First-principles data

We ran r2SCAN+U on NpVF6 (No. 225) and found that its V/N is 19 Å3/atom.
We ran r2SCAN+rVV10 with HSE06 band edges on the B(01-12) [R-3m]/SnO2(100) [P42/mnm] heterointerface and found that its valence band discontinuity ΔEv (positive if higher in B) is 3.59 eV and its conduction band discontinuity ΔEc (positive if higher in B) is 2.79 eV.
We ran r2SCAN meta-GGA on RuSi4P4 (No. 1) and found that its V/N is 17 Å3/atom.
When LiScBeP2 (P3m1) is calculated with HSE06 hybrid DFT, the calculated VBM–CBM gap is 0.6 eV.
We ran r2SCAN meta-GGA on ScRu6Ga5 (Cmmm) and found that its elastic modulus c44 is 116 GPa, its elastic modulus c55 is 105 GPa and its elastic modulus c66 is 78.4 GPa.
When BiAs (No. 225) is calculated with r2SCAN+rVV10, the C_abs/V of a small sphere in water (400–700 nm) is 2.1 μm²/μm³ and the C_abs/V of a small sphere in water (700–1350 nm) is 0.54 μm²/μm³.
We ran r2SCAN+rVV10 with HSE06 band edges on Li(110) on a CaO(001) (rock salt structure) substrate and found that its n-type Schottky barrier is 1.46 eV.
When CrRu6Ga5 (No. 71) is calculated with r2SCAN + spin-orbit coupling, the spin-only saturation magnetization μ₀M_s is 0.06 T.
When the (100) facet of YPt5Al2 (No. 139) (10.2 Å film) is calculated with HISS, the calculated VBM–CBM gap is 0.0 eV.
We ran r2SCAN meta-GGA on the (10-12) facet of Ti5Sn4 (No. 193) and found that its specific surface energy is 1.2 J m⁻².
When Sr8NiAg2 (No. 12) is calculated with r2SCAN+rVV10, the saturation magnetic polarisation Js is 0.002 T and the spin polarization at EF is -23 %.
When the point defect V_O⁰ (next to 3 Al and 1 Cu) in CuInAl4O8 (No. 216) (28-atom cell) is calculated with SOGGA11-X, the calculated largest gap near EF is 4.208 eV and the calculated HOMO-LUMO gap is 4.208 eV.
We ran r2SCAN meta-GGA on La4Ti5O2S12 (No. 38) and found that its La 5d orbital occupancy per atom is 1.4, its VBM-referenced center of mass of the occupied La 5d partial DOS is -3.93 eV, its La 4f orbital occupancy per atom is 0.2, its VBM-referenced center of mass of the occupied La 4f partial DOS is -2.96 eV, its Ti 3d orbital occupancy per atom is 2.4 and its VBM-referenced center of mass of the occupied Ti 3d partial DOS is -2.91 eV.
When Hf3Ti2Ge3 (P63/mcm) is calculated with r2SCAN meta-GGA, the imaginary dielectric function ε2 (interband only) at 3 eV is 13 and the imaginary dielectric function ε2 (interband only) at 5 eV is 10.
When CsNdS2 (R-3m) is calculated with r2SCAN+rVV10, the hole effective mass in the ab plane is 0.75 m_0 and the effective mass of holes in the c direction is 3.9 m_0.
We ran PET-OMAD-S (machine-learned potential) on Y2PtAg (No. 38) and found that its wavenumber of the lowest-lying optical phonon at the Brillouin zone centre (negative if imaginary) is 85.38 cm^-1.